* ordered ScIn₀.₅Ga₀.₅ in P4/mmm: r2SCAN unscreened plasma energy of free electrons 3.79 eV, least unscreened plasma energy over polarisations 3.51 eV, lowest plasmon 13.54 eV, sunlight absorbed by an opaque piece 46 %, daylight through a 10 nm film 24 %, width of hyperbolic range 0.00 eV
* YRh₅P₂ in Immm: r2SCAN unscreened plasma energy of free electrons 3.60 eV, least unscreened plasma energy over polarisations 3.29 eV, lowest plasmon 17.41 eV, plasmonic quality −ε1/ε2 at 633 nm 0.13, sunlight absorbed by an opaque piece 41 %, daylight through a 10 nm film 22 %
* Tm₂Ru₃Ge₅ in Ibam: r2SCAN unscreened plasma energy of free electrons 1.60 eV, least unscreened plasma energy over polarisations 0.83 eV, lowest plasmon 18.70 eV, sunlight absorbed by an opaque piece 53 %, daylight through a 10 nm film 26 %, width of hyperbolic range 0.00 eV
* SrCaPdSi3 in Fmmm: r2SCAN unscreened plasma energy of free electrons 3.28 eV, least unscreened plasma energy over polarisations 1.95 eV, lowest plasmon 13.66 eV, sunlight absorbed by an opaque piece 56 %, daylight through a 10 nm film 42 %, width of hyperbolic range 0.00 eV
* Ba₄SrInAl₅ in P6̄m2: r2SCAN unscreened plasma energy of free electrons 2.40 eV, lowest plasmon 10.05 eV, plasmonic quality −ε1/ε2 at 633 nm 0.02, sunlight absorbed by an opaque piece 47 %, daylight through a 10 nm film 31 %, width of hyperbolic range 0.00 eV
* NbVPd₂ in P4/mmm: r2SCAN unscreened plasma energy of free electrons 4.23 eV, lowest plasmon 11.52 eV, plasmonic quality −ε1/ε2 at 633 nm 0.30, sunlight absorbed by an opaque piece 34 %, daylight through a 10 nm film 19 %, mean interband ε2 from 800 to 2500 nm 55
* Y₄IrPd₃ in Pmm2: r2SCAN unscreened plasma energy of free electrons 4.19 eV, least unscreened plasma energy over polarisations 3.02 eV, lowest plasmon 11.36 eV, plasmonic quality −ε1/ε2 at 633 nm 0.04, sunlight absorbed by an opaque piece 44 %, daylight through a 10 nm film 28 %
* InTi₃Se₆ in P3̄m1: r2SCAN+rVV10 unscreened plasma energy of free electrons 2.51 eV, least unscreened plasma energy over polarisations 0.62 eV, lowest plasmon 7.00 eV, sunlight absorbed by an opaque piece 58 %, daylight through a 10 nm film 48 %, width of hyperbolic range 0.00 eV
* Tm₂In in P6₃/mmc: r2SCAN unscreened plasma energy of free electrons 3.23 eV, least unscreened plasma energy over polarisations 2.87 eV, lowest plasmon 13.27 eV, plasmonic quality −ε1/ε2 at 633 nm 0.25, sunlight absorbed by an opaque piece 46 %, daylight through a 10 nm film 32 %
* TiVMoRh in P4mm: r2SCAN unscreened plasma energy of free electrons 2.90 eV, least unscreened plasma energy over polarisations 2.54 eV, lowest plasmon 11.12 eV, plasmonic quality −ε1/ε2 at 633 nm 0.30, sunlight absorbed by an opaque piece 34 %, daylight through a 10 nm film 14 %
* ScTaP in Pnma: r2SCAN unscreened plasma energy of free electrons 3.03 eV, least unscreened plasma energy over polarisations 2.15 eV, lowest plasmon 19.27 eV, sunlight absorbed by an opaque piece 49 %, daylight through a 10 nm film 24 %, width of hyperbolic range 0.00 eV
* Sc₇Mg₂ in P3̄1m: r2SCAN unscreened plasma energy of free electrons 1.86 eV, least unscreened plasma energy over polarisations 1.57 eV, lowest plasmon 12.41 eV, plasmonic quality −ε1/ε2 at 633 nm 0.31, sunlight absorbed by an opaque piece 40 %, daylight through a 10 nm film 31 %